Simulation summary

NiZrSnSe<sub>3</sub> in Cmcm | r²SCAN+rVV10 | field gradient Vzz (Ni) -1.03 ×10²¹ V/m² | field gradient's asymmetry (Ni) 0.25 | quadrupole coupling size (Ni) 4.04 MHz | highest NQR line (Ni) 2.04 MHz | field gradient Vzz (Zr) -4.58 ×10²¹ V/m² | field gradient's asymmetry (Zr) 0.24
NbVO<sub>4</sub> in P2<sub>1</sub>/c | r²SCAN+U | field gradient Vzz (Nb) -4.38 ×10²¹ V/m² | field gradient's asymmetry (Nb) 0.40 | quadrupole coupling size (Nb) 33.9 MHz | highest NQR line (Nb) 5.58 MHz | field gradient Vzz (V) -6.35 ×10²¹ V/m² | field gradient's asymmetry (V) 0.96
La<sub>2</sub>HfIr<sub>4</sub>Si<sub>3</sub> in P-4m2 | r²SCAN | field gradient Vzz (La) 7.81 ×10²¹ V/m² | field gradient's asymmetry (La) 0.61 | quadrupole coupling size (La) 38.9 MHz | highest NQR line (La) 8.01 MHz | field gradient's asymmetry (Hf) 0.00
Li<sub>3</sub>LaSe<sub>3</sub> in R-3 | r²SCAN | field gradient Vzz (Li) -0.029 ×10²¹ V/m² | field gradient's asymmetry (Li) 0.17 | quadrupole coupling size (Li) 0.028 MHz | highest NQR line (Li) 0.014 MHz | field gradient Vzz (La) -2.76 ×10²¹ V/m² | field gradient's asymmetry (La) 0.00